DFT results

DFT-r2SCAN gives Al5CuY3 (space group P-62m) a DOS at the Fermi level of 0.47 per eV per atom.
DFT-r2SCAN predicts that FeCrV4 (space group C2/m) has a DOS at the Fermi level of 0.55 per eV per atom.
DFT-r2SCAN predicts that Ag6Pt5 (space group C2/m) has a DOS at the Fermi level of 0.53 per eV per atom.
DFT-r2SCAN predicts that FeCu (space group Cmme) has a DOS at the Fermi level of 0.47 per eV per atom.
DFT-r2SCAN gives Ta2ZrB4 (space group Immm) a DOS at the Fermi level of 0.14 per eV per atom.
DFT-r2SCAN predicts that Pd2Pt5Sn (space group Pbam) has a DOS at the Fermi level of 0.78 per eV per atom.
DFT-r2SCAN gives In7Pt2Y (space group I4/mmm) a DOS at the Fermi level of 0.37 per eV per atom.
DFT-r2SCAN gives GaIn2MgBa (space group I-4m2) a DOS at the Fermi level of 0.34 per eV per atom.
DFT-r2SCAN gives GaMnPt2 (space group P4/mmm) a DOS at the Fermi level of 0.20 per eV per atom.
r2SCAN+rVV10 gives Nb2LiOTe4Cl10 (space group P1) a DOS at the Fermi level of 0.22 per eV per atom.
DFT-r2SCAN predicts that RhRu5V2 (space group I4/mmm) has a DOS at the Fermi level of 1.01 per eV per atom.
DFT-r2SCAN predicts that UIrAl (space group P-62m) has a DOS at the Fermi level of 0.60 per eV per atom.
DFT-r2SCAN predicts that Ni9PdAl2 (space group P4/mmm) has a DOS at the Fermi level of 0.74 per eV per atom.
DFT-r2SCAN gives GaCo2Ca (space group Pmma) a DOS at the Fermi level of 0.47 per eV per atom.
DFT-r2SCAN gives PdRhTi (space group P63/mmc) a DOS at the Fermi level of 0.87 per eV per atom.
DFT-r2SCAN predicts that Cu2Pd4Fe3 (space group C2/m) has a DOS at the Fermi level of 0.53 per eV per atom.
DFT-r2SCAN predicts that MgInSn4 (space group C2/m) has a DOS at the Fermi level of 0.46 per eV per atom.
DFT-r2SCAN gives Ga3Au2Mg4 (space group P-1) a DOS at the Fermi level of 0.28 per eV per atom.
DFT-r2SCAN predicts that Ta3V2W (space group Cmmm) has a DOS at the Fermi level of 0.87 per eV per atom.
DFT-r2SCAN gives Y2CF (space group P2/m) a DOS at the Fermi level of 0.12 per eV per atom.
DFT-r2SCAN predicts that AlAu6Ba2Ge (space group Immm) has a DOS at the Fermi level of 0.30 per eV per atom.
r2SCAN+U gives Pu2PbKCl8 (space group P2/m) a DOS at the Fermi level of 0.42 per eV per atom.
r2SCAN+rVV10 predicts that Sc3Te4 (space group C2/m) has a DOS at the Fermi level of 0.33 per eV per atom.
DFT-r2SCAN gives Ru7Mg2O18 (space group P-1) a DOS at the Fermi level of 0.13 per eV per atom.